Calculated properties

According to r2SCAN+rVV10, SnI3Cl (P21) has a unit cell volume (Z = 2) of 435.2 Å³.
At the r²SCAN level, Li3Pt (Pm-3m, cubic) shows a unit cell volume of 55.00 Å³, a number of formula units Z of 1 and a volume per atom of 13.75 Å³.
At the r²SCAN level, CaNi2Si2 (I4/mmm, tetragonal) shows a unit cell volume (Z = 2) of 151.4 Å³ and a volume per atom of 15.14 Å³.
According to r²SCAN, MgY3Ir2RhZn2 (Amm2, orthorhombic) has a unit cell volume (Z = 2) of 347.9 Å³ and a volume per atom of 19.33 Å³.
According to PBEsol, MgCu2 (Fd-3m, cubic) has a unit cell volume of 334.8 Å³ and a number of atoms in the cell of 24.
According to r²SCAN, BaGd2O3 (C2/m, monoclinic) has a unit cell volume of 196.5 Å³ and a number of atoms in the cell of 12.
According to r²SCAN, Ti5NbFe4 (P4/mmm, tetragonal) has a unit cell volume of 136.6 Å³ and a number of formula units Z of 1.
At the PBE level, Li2AuAl3O6 (C2/m) shows a unit cell volume (Z = 2) of 253.2 Å³.
According to mBEEF, Ag2Al2Se2TeS (P1, triclinic) has a unit cell volume of 203.1 Å³ and a number of atoms in the cell of 8.
According to r²SCAN, RbZnP (P63/mmc, hexagonal) has a unit cell volume of 156.1 Å³ and a number of atoms in the cell of 6.
At the r2SCAN+D4 level, GeTaF9 (R-3, rhombohedral) shows a unit cell volume (hexagonal axes, Z = 6) of 860.0 Å³ and a volume per atom of 13.03 Å³.
At the PET-OMat-S (machine-learned potential) level, LiTi2C (R3m, rhombohedral) shows a unit cell volume (hexagonal axes) of 183.1 Å³ and a number of formula units Z of 3.
According to rVV10, Mo4ZrSTe9 (Cm, monoclinic) has a unit cell volume of 801.4 Å³ and a number of atoms in the cell of 30.
At the HSE06+D3 level, NbSe2I2 (C2/m, monoclinic) shows a unit cell volume of 609.6 Å³ and a number of atoms in the cell of 20.
At the PET-OMat-S (machine-learned potential) level, Pd2Co6GeSi7 (Pm, monoclinic) shows a unit cell volume of 204.2 Å³ and a number of formula units Z of 1.
At the LDA+SOC level, COSe (R3m) shows a unit cell volume (hexagonal axes, Z = 3) of 178.3 Å³.
At the PET-OMat-S+D3(BJ) (machine-learned potential) level, PbCd5Se2S3Te (Cm, monoclinic) shows a unit cell volume (24 atoms) of 703.5 Å³ and a volume per atom of 29.31 Å³.
According to PET-OMat-S+D3(BJ) (machine-learned potential), CdZnO2 (Cm, monoclinic) has a unit cell volume (24 atoms) of 341.6 Å³ and a volume per atom of 14.23 Å³.
According to HSE06, YCuS2 (Cm, monoclinic) has a unit cell volume of 164.6 Å³ and a number of atoms in the cell of 8.
At the HSE06+D3 level, ZrAs2O6F2 (P-3m1, trigonal) shows a unit cell volume of 170.4 Å³, a number of atoms in the cell of 11 and a volume per atom of 15.49 Å³.
According to r2SCAN+U, Ba2Cr2Ti4O13 (C2/m, monoclinic) has a unit cell volume of 528.8 Å³ and a number of formula units Z of 2.
At the r²SCAN level, CaSnGe2 (P4/mmm) shows a unit cell volume (4 atoms) of 89.03 Å³.
At the r2SCAN+rVV10 level, Li8PoTe3 (Pm-3m) shows a unit cell volume (12 atoms) of 277.6 Å³.
At the r²SCAN level, Y2NiRh3Ga4 (P-4m2, tetragonal) shows a unit cell volume of 173.0 Å³ and a number of atoms in the cell of 10.
According to PBEsol, AgBiSeS (P2/m, monoclinic) has a unit cell volume of 180.7 Å³, a number of formula units Z of 2 and a volume per atom of 22.59 Å³.
At the r²SCAN level, Li3BN2 (P42/mnm) shows a unit cell volume of 111.1 Å³, a number of atoms in the cell of 12 and a volume per atom of 9.260 Å³.
At the SevenNet-l3i5 (machine-learned potential) level, Ru6Rh6CuNi3 (Fmm2) shows a unit cell volume of 859.5 Å³ and a number of atoms in the cell of 64.
According to PBEsol, Cd4SeTe2S (Pm, monoclinic) has a unit cell volume (8 atoms) of 241.7 Å³.
According to PW91, B2 NiSi has a unit cell volume (2 atoms) of 23.03 Å³.
According to HSE06+D3(BJ), monoclinic ferrocene (C10H10Fe) has a unit cell volume of 379.8 Å³ and a number of atoms in the cell of 42.
According to GFN1-xTB (tight binding), face-centered cubic Rh has a unit cell volume of 57.00 Å³, a number of atoms in the cell of 4 and a volume per atom of 14.25 Å³.
According to PBE+D3(BJ), HfZrSeS5 (Pm, monoclinic) has a unit cell volume (8 atoms) of 164.7 Å³.